* BaCaTi2O6 (P4mm): MACE-MPA-0 (machine-learned potential) cell volume 128.9 Å³, number of formula units Z 1, volume per atom 12.89 Å³
* CNSF3 (Cmc21): r²SCAN+D4 unit cell volume 374.9 Å³, number of formula units Z 4, volume per atom 15.62 Å³
* perovskite rubidium trifluoromanganate (Pm$\bar{3}$m): MACE-MPA-0 (machine-learned potential) (remark: not the ground state) unit cell volume (Z = 1) 81.22 Å³, volume per atom 16.24 Å³
* tetragonal Hf$_{4}$C$_{3}$N (P4/mmm): PET-MAD-S 1.6 (machine-learned potential) volume of the unit cell 98.26 Å³, number of formula units Z 1
* orthorhombic CaMgCu$_{10}$ (Pmmm): DFT-r2SCAN cell volume (Z = 1) 169.7 Å³, volume per atom 14.14 Å³
* Mg4Ta2Pd3Ir3 (P4/mmm): PET-OMat-S (machine-learned potential) cell volume (12 atoms) 190.9 Å³
* monoclinic PdP$_{2}$ (palladium diphosphide) (C2/c): PET-OMat-S (machine-learned potential) unit-cell volume 205.7 Å³, number of formula units Z 4
* hexagonal ZrTe (zirconium monotelluride) (P$\bar{6}$m2): DFT-HSE06 unit cell volume 47.46 Å³, number of atoms in the cell 2
* CaCu2O3 (Pmmn): SevenNet-0 (machine-learned potential) volume of the conventional unit cell 152.7 Å³, number of atoms in the cell 12
* orthorhombic SiGe$_{7}$ (Amm2): PET-MAD-S 1.6 (machine-learned potential) cell volume V 382.1 Å³, number of formula units Z 2
* tetragonal MnTi$_{25}$O$_{52}$ (I$\bar{4}$): r²SCAN+U unit-cell volume (Z = 2) 1782 Å³, volume per atom 11.42 Å³
* hexagonal ScSe (scandium monoselenide) (P6$_{3}$/mmc): DFT-PBEsol cell volume (Z = 4) 157.3 Å³, volume per atom 19.66 Å³
* CdSnS2 (P-6m2): DFT-PBEsol unit cell volume (4 atoms) 103.5 Å³
* rhombohedral Be$_{3}$ZnS$_{2}$Te$_{2}$ (R3m): DFT-r2SCAN volume of the conventional unit cell (hexagonal axes) 474.6 Å³, number of atoms in the cell 24
* monoclinic Na$_{2}$TaNbN$_{4}$ (C2/m): DFT-PBE volume of the unit cell 194.1 Å³, number of formula units Z 2
* Li2Al2SeS3 (C2): PET-OMat-S (machine-learned potential) cell volume (16 atoms) 335.2 Å³
* trigonal WNbS$_{2}$Se$_{2}$ (P3m1): PBE+D3(BJ) cell volume V 115.4 Å³, number of atoms in the cell 6, volume per atom 19.24 Å³
* Cu3ScSe3 (R-3): DFT-HSE06 unit-cell volume (hexagonal axes, 42 atoms) 790.9 Å³, volume per atom 18.83 Å³
* beta-dimolybdenum nitride: SCAN unit cell volume 142.8 Å³, number of formula units Z 4
* cubic RbAu (rubidium auride) (Fm$\bar{3}$m): DFT-r2SCAN unit cell volume (Z = 4) 336.7 Å³
* orthorhombic Ba$_{3}$Ho$_{2}$P$_{4}$S$_{16}$ (Pbcn): DFT-HSE06 unit cell volume 2547 Å³, number of formula units Z 4
* tetragonal Ag$_{7}$Au$_{5}$In$_{2}$Sn$_{2}$ (I$\bar{4}$2m): DFT-PBEsol conventional cell volume 577.0 Å³, number of atoms in the cell 32, volume per atom 18.03 Å³
* ZrAuAl (P63mc): PET-OMat-S (machine-learned potential) volume of the conventional unit cell 113.6 Å³, number of atoms in the cell 6
* monoclinic Na$_{2}$Fe$_{3}$O$_{6}$ (C2/m): r²SCAN+U+rVV10 unit cell volume (Z = 2) 249.3 Å³